Calculated properties

Crystal	Symmetry	Theory	Remark	Intrinsic electrical conductivity divided by the relaxation time at 600 K [×10¹⁸ per Ω m s]	Intrinsic electrical conductivity divided by the relaxation time at 900 K [×10¹⁸ per Ω m s]
AlPt₂SbZr₂	I-42d	r2SCAN+SOC	The undoped crystal's own electrons and holes change the coefficient by 10 μV/K or more up to 10¹⁸ per cm³ at 900 K, and the second set's often at heavier doping and lower temperature too. Those values hang on the gap, and on giving electrons and holes the same relaxation time. HSE06 gives these bands a gap of 1.33 eV	0.00019	0.013